Computed values

formula  space group  theory  rms displacement along one axis at 298 K (Ge) [Å]  rms displacement along one axis at 298 K (Te) [Å]  rms displacement along one axis at 298 K (Se) [Å]
rhombohedral ordered GeTe0.5Se0.5  R3m  r²SCAN+rVV10  0.125  0.119  0.125